First-principles data

Sc2MoN4 (space group Imma); DFT-r2SCAN; unit-cell volume 690.5 Å³; number of atoms in the cell 56
KSrSb (space group P4/nmm); DFT (LDA); cell volume (6 atoms) 242.6 Å³
HfZrV10 (space group C2/m); r2SCAN+SOC; cell volume (24 atoms) 354.7 Å³
NiCl3 (space group R-3); vdW-DF2; cell volume V (hexagonal axes, Z = 6) 551.6 Å³
YC (space group P-6m2); optB88-vdW; unit cell volume (2 atoms) 33.26 Å³; volume per atom 16.63 Å³
potassium trithioantimonate(III) (K3SbS3) (space group R3c); DFT-r2SCAN; conventional cell volume (hexagonal axes, Z = 6) 1268 Å³
Lu4FeZn3 (space group P4/mmm); DFT-PBEsol; cell volume V 153.4 Å³; number of formula units Z 1
In2Ga2SbP3 (space group Cmm2); MACE-MPA-0 (machine-learned potential); cell volume V 413.4 Å³; number of formula units Z 2
platinum disulphide (PtS2) (space group P-3m1); MACE-MPA-0+D3(BJ) (machine-learned potential) (remark: doubtful: it relaxed to a cell whose proportions differ from the given one's by over 8%); cell volume V (Z = 1) 54.80 Å³
Zr2CoAg2 (space group I4/mmm); DFT (LDA); cell volume V (Z = 2) 166.7 Å³
InGa3Al2N6 (space group C222); DFT-PBEsol; unit cell volume 280.1 Å³; number of atoms in the cell 24
Mg6Zr2NbPb3 (space group C2/m); MS-B86bl; cell volume (24 atoms) 520.4 Å³
K2CaSnO4 (space group P2/m); DFT-PBEsol; unit cell volume 118.1 Å³; number of formula units Z 1
Ba4AgCuO6 (space group Cmcm); DFT-r2SCAN; cell volume V (48 atoms) 847.7 Å³
rocksalt zirconium(III) nitride (space group Fm-3m); MACE-MPA-0 (a learned potential that was trained on PBE), at its own relaxed structure and not DFT's; volume of the conventional unit cell 97.92 Å³; number of atoms in the cell 8
MnAl3 (space group I4/mmm); DFT-r2SCAN; volume of the conventional unit cell 115.0 Å³; number of atoms in the cell 8; volume per atom 14.38 Å³
Lu2GeBr2 (space group P-3m1); rev-vdW-DF2; volume of the conventional unit cell (Z = 1) 135.7 Å³
MoO(P2O7) (space group Pnma); DFT-r2SCAN; cell volume V 551.8 Å³; number of formula units Z 4
MoP (space group P-6m2); DFT-r2SCAN; conventional cell volume 28.86 Å³; number of formula units Z 1
In6O (space group R-3m); PET-OMAD-S (machine-learned potential); cell volume V (hexagonal axes) 1280 Å³; number of formula units Z 6
Zr2Ti3N5 (space group I4/mmm); MACE-MPA-0 (machine-learned potential); conventional cell volume 217.0 Å³; number of formula units Z 2; volume per atom 10.85 Å³
HfZrAsP (space group R3m); DFT-PBEsol; unit-cell volume (hexagonal axes) 223.0 Å³; number of formula units Z 3
HfZrCu4 (space group F-43m); DFT-PBEsol; unit cell volume (24 atoms) 345.7 Å³; volume per atom 14.40 Å³
FePd2 (space group Pnma); DFT-PBEsol; unit cell volume 165.0 Å³; number of formula units Z 4